First-principles data

1. monoclinic Ge1 O4 Pt1 in P2/m: r2SCAN energy above the convex hull 41 meV atom⁻¹, atomization energy per atom 4.67 eV/atom, mass per unit volume 9.08 g cm⁻³, DFT+SOC formation energy -1.198 eV/atom
2. orthorhombic Al2 Cu3 La1 in Cmmm: r2SCAN bulk modulus B_0 102 GPa
3. cubic Ag1 Li2 Sb1 in F-43m: r2SCAN+rVV10 calculated direct band gap 0.70 eV
4. hexagonal P1 Ti1 in P6_3/mmc: r2SCAN plasma frequency ω_p 2.80 eV, √⟨v_F²⟩ 3.44 ×10⁵ m/s, interconnect figure of merit ρλ 23.2 ×10⁻¹⁶ Ω m², minimum plasma frequency 2.29 eV, maximum plasma energy ħω_p 3.03 eV, electrical resistivity times electron mean free path (ρ·λ) for transport along the best axis 21.3 ×10⁻¹⁶ Ω m²